Computed values

Compound	Space group	Theory	Result
Mg2NiZn3	R-3m	r2SCAN	bulk modulus B_0 93 GPa
Sr2CuIn3	Cm	r2SCAN	Cu 3d orbital occupancy per atom 9.8; occupied Cu 3d band center relative to the Fermi level -2.69 eV; In 5s orbital occupancy per atom 1.3; occupied In 5s band center relative to the Fermi level -5.45 eV; In 5p orbital occupancy per atom 2.6; occupied In 5p band center relative to the Fermi level -2.02 eV